Compound & Space group & Method & vib. entropy (50 K) [J/(mol K)] & vib. entropy (100 K) [J/(mol K)] & vib. entropy (200 K) [J/(mol K)] & vib. entropy (298 K) [J/(mol K)] & vib. entropy (600 K) [J/(mol K)] & vib. entropy (1000 K) [J/(mol K)] & experiment \\
\hline
Li$_{2}$(OH)I & Pnma & r2SCAN meta-GGA & 22.0 & 46.0 & 86.5 & 119.5 & 189.5 & 246.5 & - \\
L12 TiPd3 & Pm-3m & r2SCAN meta-GGA & 10.8 & 43.6 & 98.8 & 135.6 & 203.6 & 254.0 & - \\
CuFeAlO4 & P4122 & r2SCAN+U & 7.0 & 25.2 & 72.8 & 119.0 & 222.6 & 307.3 & - \\
Cu$_{2}$In$_{2}$O$_{5}$ & Pna2$_{1}$ & r2SCAN meta-GGA & 12.6 & 46.8 & 122.4 & 187.2 & 325.8 & 435.6 & - \\
ZrTaC$_{2}$ & R$\bar{3}$m & r2SCAN meta-GGA & 4.4 & 18.8 & 48.8 & 75.2 & 134.4 & 182.4 & - \\
La$_{5}$Ge$_{2}$C$_{2}$ & Pbam & r2SCAN meta-GGA & 51.3 & 136.8 & 256.5 & 335.7 & 483.3 & 594.9 & - \\
Ba2GeTe2Se2 & P21/m & r2SCAN+rVV10 & 65.1 & 147.0 & 252.7 & 318.5 & 438.9 & 527.8 & - \\
Mg3Al2N4 & C2/c & r2SCAN meta-GGA & 2.7 & 18.0 & 70.2 & 123.3 & 251.1 & 358.2 & - \\
SrBi$_{2}$SnS$_{6}$ & R3 & r2SCAN+rVV10 & 57 & 142 & 275 & 366 & 534 & 660 & - \\
Bi2OSe2 & Cmc21 & r2SCAN+rVV10 & 38.0 & 88.0 & 157.5 & 203.5 & 288.0 & 351.0 & - \\
Ba$_{8}$SrSb$_{6}$ & R$\bar{3}$ & r2SCAN+rVV10 & 172 & 376 & 620 & 766 & 1026 & 1216 & - \\
MgZnSe$_{2}$ & P$\bar{4}$m2 & r2SCAN+rVV10 & 18.0 & 49.2 & 100.8 & 136.8 & 204.0 & 254.4 & - \\
ZnMoN$_{2}$ & P6$_{3}$mc & r2SCAN meta-GGA & 3.6 & 15.2 & 42.4 & 67.6 & 125.2 & 173.2 & - \\
kesterite-type Cu$_{2}$ZnGeTe$_{4}$ & - & r2SCAN+rVV10 & 51.2 & 130.4 & 246.4 & 321.6 & 457.6 & 559.2 & - \\
CrMo$_{2}$Se$_{2}$S$_{4}$ & R3m & r2SCAN+rVV10 & 14.4 & 54.0 & 143.1 & 216.0 & 360.9 & 472.5 & - \\
SrAl$_{2}$Ge$_{2}$O$_{8}$ & P$\bar{3}$ & r2SCAN meta-GGA & 18 & 65 & 160 & 240 & 424 & 577 & - \\
Ti$_{2}$GaC MAX phase & - & r2SCAN meta-GGA & 5.2 & 21.2 & 56.0 & 84.8 & 146.0 & 194.8 & - \\
SrZnSb & C2/m & r2SCAN+rVV10 & 18.9 & 52.5 & 98.4 & 126.9 & 178.5 & 216.6 & - \\
K$_{2}$Ti$_{4}$O$_{9}$ & C2/m & r2SCAN meta-GGA & 18 & 70 & 190 & 294 & 516 & 698 & - \\
Ag$_{2}$BeGeS$_{4}$ & I$\bar{4}$ & r2SCAN meta-GGA & 40.8 & 93.6 & 182.4 & 248.0 & 377.6 & 476.8 & - \\
Ga$_{2}$O(PO$_{4}$) & P$\bar{1}$ & r2SCAN meta-GGA & 7.2 & 30.4 & 83.2 & 131.2 & 241.6 & 335.2 & - \\
MnCu$_{4}$Sn & F$\bar{4}$3m & r2SCAN meta-GGA & 24.0 & 78.0 & 162.0 & 217.8 & 319.2 & 395.4 & - \\
AgCr$_{3}$O$_{8}$ & C2/m & r2SCAN+U & 22 & 68 & 163 & 241 & 413 & 556 & - \\
tetragonal LaOCl & P4/nmm & r2SCAN meta-GGA & 7.5 & 27.0 & 61.8 & 87.0 & 135.9 & 173.4 & standard entropy = 82.843 J/(mol K) (298 K) \\
CsHoCoSe3 & Cmcm & r2SCAN+rVV10 & 42.6 & 105.0 & 193.2 & 249.6 & 352.2 & 428.4 & - \\
Ba$_{3}$Ho$_{2}$Cu$_{2}$PtO$_{10}$ & C2/m & r2SCAN meta-GGA & 40 & 131 & 306 & 445 & 727 & 949 & - \\
W$_{3}$Mo & P4/mmm & r2SCAN meta-GGA & 7.2 & 36.0 & 88.4 & 124.8 & 192.4 & 242.8 & - \\
LaScTeO$_{6}$ & P$\bar{3}$1c & r2SCAN meta-GGA & 13.5 & 45.9 & 114.3 & 175.5 & 308.7 & 418.5 & - \\
CuNbO$_{3}$ & P2$_{1}$/c & r2SCAN meta-GGA & 10.5 & 33.5 & 78.5 & 115.0 & 192.0 & 253.0 & - \\
GeB$_{3}$ & Imma & r2SCAN meta-GGA & 1.6 & 8.8 & 27.2 & 45.6 & 94.8 & 140.4 & - \\
B2 YbAg & - & r2SCAN meta-GGA & 23.2 & 51.0 & 83.6 & 103.2 & 137.8 & 163.2 & - \\
Cu$_{2}$S & P4$_{3}$2$_{1}$2 & r2SCAN meta-GGA & 12.6 & 37.8 & 77.4 & 104.1 & 154.5 & 192.6 & Cu2S (α): standard entropy = 121 J/(mol K) (298.15 K) \\